Simulation summary

At the r2SCAN+U+rVV10 level, In4Fe3MnO12 (space group #15) shows a unit cell volume of 935.2 Å³ and a number of formula units Z of 4.
At the rVV10 level, SiH3Cl (space group #36) shows a unit cell volume (20 atoms) of 307.9 Å³.
According to PET-OMat-S (machine-learned potential), spinel Al2CdO4 has a unit cell volume of 609.2 Å³ and a number of formula units Z of 8.
According to r2SCAN, SnCu2Se2S (space group #36) has a unit cell volume (24 atoms) of 531.8 Å³.
According to vdW-DF3-opt1, Zn2Ni4HfGe (space group #123) has a unit cell volume of 101.2 Å³, a number of atoms in the cell of 8 and a volume per atom of 12.65 Å³.
At the r2SCAN level, LaScZr2S6 (space group C2/m) shows a unit cell volume (40 atoms) of 874.0 Å³.
At the r2SCAN+rVV10 level, Pb2ScSbO6 (space group #123) shows a unit cell volume (10 atoms) of 132.5 Å³.
At the LDA level, Y2SiI2 (space group #166) shows a unit cell volume (hexagonal axes, 15 atoms) of 450.7 Å³ and a volume per atom of 30.05 Å³.
According to r2SCAN, Pt3Zr2 (space group #139) has a unit cell volume (10 atoms) of 180.1 Å³.
At the r2SCAN level, ZnAuZr2 (space group #123) shows a unit cell volume (Z = 1) of 75.98 Å³.
At the PET-OMat-S (machine-learned potential) level, HfSnO4 (space group Cmmm) shows a unit cell volume of 152.2 Å³ and a number of formula units Z of 2.
According to r2SCAN, Mo3Nb4Ti (space group #99) has a unit cell volume (8 atoms) of 134.4 Å³ and a volume per atom of 16.80 Å³.
According to r2SCAN, EuSe2O5 (space group P-1) has a unit cell volume of 490.9 Å³, a number of formula units Z of 4 and a volume per atom of 15.34 Å³.
At the PBEsol level, Ac2Cs2Se3S (space group #6) shows a unit cell volume of 291.8 Å³ and a number of formula units Z of 1.
According to r2SCAN+SOC, Ga2La (space group #191) has a unit cell volume (3 atoms) of 71.73 Å³ and a volume per atom of 23.91 Å³.
According to MACE-MPA-0 (machine-learned potential), Ti2YBaO6 (space group #123) has a unit cell volume (10 atoms) of 124.5 Å³.